Calculated properties

[r2SCAN+rVV10] TiP2O6F2 (P-3m1, no. 164): nearest neighbours (P–O) = 1.51 Å, nearest neighbours (P–F) = 1.55 Å, nearest neighbours (Ti–O) = 1.93 Å